First-principles data

| compound | symmetry | functional | result |
|---|---|---|---|
| rhombohedral HgI$_4$Sn$_2$ | R-3m | r2SCAN+rVV10 | ab-plane hole mass 0.84 m_0; hole mass parallel to the c-axis 0.46 m_0 |
| ZrF4 | P-1 | r²SCAN | effective hole mass at 4 degrees from the direction perpendicular to the a–c plane 1.3 m_0; hole mass 3° off the c-axis 13 m_0; hole effective mass at 3° from the normal to the bc plane 44 m_0 |
| KTlTcF6 | P-31c | r²SCAN | ab-plane hole mass 9.7 m_0 |
| orthorhombic AsMnNaO$_4$ | Pnma | r2SCAN+U | effective hole mass parallel to b 3.1 m_0; hole effective mass along a 19 m_0; hole mass parallel to the c-axis 21 m_0 |
| triclinic C$_{17}$H$_{19}$ClN$_2$O | P-1 | r2SCAN+rVV10 | effective hole mass at 13 degrees from the direction perpendicular to the a–c plane 17 m_0; hole effective mass at 21° from the normal to the bc plane 38 m_0 |
| triclinic CsI$_6$SrTi | P1 | r2SCAN+U+rVV10 | hole effective mass at 14° from the normal to the bc plane 2.4 m_0; hole mass 13° off the c-axis 4.8 m_0; effective hole mass at 5 degrees from the direction perpendicular to the a–c plane 18 m_0 |
| Eu2(CN2)Br2 | C2/m | r²SCAN | hole eff. mass (2° from a) 8.8 m_0; effective hole mass parallel to b 26 m_0 |
| Sr5SeS4 | C2/m | r2SCAN+rVV10 | effective hole mass parallel to b 0.70 m_0; m*$_h$ (4° off [10−1]) 0.98 m_0; hole mass 21° off the ab-plane normal 1.3 m_0 |
| PdReCl6 | C2/m | r2SCAN+rVV10 | hole mass parallel to the c-axis 1.7 m_0; effective hole mass m$_h$ along the reciprocal axis a* 3.0 m_0 |
| triclinic CuC$_5$NH$_3$I$_4$ | P-1 | r2SCAN+rVV10 | hole eff. mass (11° from a) 0.63 m_0; hole mass 12° off the c-axis 5.2 m_0 |
| triclinic CrMn$_2$O$_4$ | P-1 | r2SCAN+U | m*$_h$ (19° off [10−1]) 1.6 m_0; m*$_h$ (20° off [1−10]) 3.2 m_0; m*$_h$ (5° off [111]) 24 m_0 |
| triclinic Cl$_8$H$_2$KNp | P-1 | r2SCAN+rVV10 | hole effective mass along a 17 m_0 |
| orthorhombic MnO$_4$Sn | Cmmm | r2SCAN+U | effective hole mass parallel to b 1.6 m_0; hole mass parallel to the c-axis 1.9 m_0; hole effective mass along a 1.9 m_0 |
| triclinic O$_{13}$S$_2$Te$_2$Yb$_2$ | P-1 | r²SCAN | hole mass parallel to the c-axis 24 m_0; m*$_h$ (24° off [1−10]) 41 m_0 |
| trigonal Ag$_2$C$_2$CaO$_6$ | P-3 | r2SCAN+rVV10 | ab-plane hole mass 2.1 m_0 |
| monoclinic AgBiSe$_3$Sr | P2$_1$/m | r2SCAN+rVV10 | effective hole mass parallel to b 0.41 m_0; hole effective mass along a 4.9 m_0 |
| monoclinic BaS$_3$Sn$_2$ | C2/c | r2SCAN+rVV10 | m*$_h$ (14° off [101]) 0.51 m_0; effective hole mass parallel to b 0.58 m_0; m*$_h$ (11° off [10−1]) 3.4 m_0 |
| monoclinic Cd$_5$Cl$_{12}$Ge | C2/m | r2SCAN+rVV10 | hole eff. mass (19° from a) 5.2 m_0; effective hole mass parallel to b 5.7 m_0; hole mass 19° off the ab-plane normal 12 m_0 |
| orthorhombic CdF$_8$Mn$_2$Sr | Cmmm | r2SCAN+U | hole effective mass along a 1.4 m_0 |
| triclinic HNaP | P1 | r²SCAN | m*$_h$ (18° off [11−1]) 1.4 m_0; m*$_h$ (2° off [1−11]) 3.4 m_0; m*$_h$ (5° off [1−1−1]) 5.0 m_0 |
| monoclinic Ba$_2$Co$_3$F$_{10}$ | C2/m | r2SCAN+U | effective hole mass parallel to b 22 m_0 |
| orthorhombic CsF$_{10}$In$_3$ | Pmma | r²SCAN | hole mass parallel to the c-axis 5.4 m_0; effective hole mass parallel to b 14 m_0 |
| monoclinic C$_{16}$H$_{16}$Au$_2$Cl$_4$CuN$_{10}$ | C2/m | r2SCAN+rVV10 | effective hole mass parallel to b 5.9 m_0 |
| tetragonal F$_2$K$_3$Np$_2$O$_5$ | I4/mmm | r²SCAN | ab-plane hole mass 5.2 m_0 |